Simulation summary

inverse spinel magnesium orthotitanate (Imma)
functional: r2SCAN meta-GGA
convex hull distance ΔE_hull: 26 meV per atom
cohesive energy (E_coh): 5.92 eV per atom
density: 3.56 g/cc
measured: Mg2TiO4 (Fd-3m): density = 3.53 g/cm³ (298 K)

monoclinic Au₂In₂SeS₃ (C2)
functional: r2SCAN+rVV10
electron effective mass at 21° from the normal to the ab plane: 0.14 m_0
m_e*[010]: 0.28 m_0
effective mass of electrons in the [101̄] direction: 0.45 m_0